Simulation summary

crystal  method  interface energy E_int [J/m^2]
Sc3CoC4–Si(110) interface  r2SCAN  0.41